First-principles data

| Compound | Symmetry | Functional | Remark | Result |
|---|---|---|---|---|
| MnV2SbO8 | Cmmm | r2SCAN with spin–orbit coupling | - | orbital magnetic moment of manganese with spins along the b axis -0.017 μB; orbital magnetic moment of vanadium with spins along the b axis -0.020 μB; orbital moment μ_L of Mn for spins parallel to the c axis -0.015 μB; orbital moment μ_L of V for spins parallel to the c axis -0.019 μB |
| amorphous Sb23As12Se65 | - | r2SCAN+D3 | a learned potential made the glass; the network and its density may be an artifact of the potential | formation energy E_f -0.100 eV atom⁻¹ |
| Tl2AgCuBr5 | Cmc21 | r2SCAN+U+rVV10 | - | N(E_F) with SOC 0.55 per eV per atom |
| Ni3Cu | C2/m | DFT-r2SCAN | - | interband ε_2 at 3 eV 10; interband ε_2 at 5 eV 4.2 |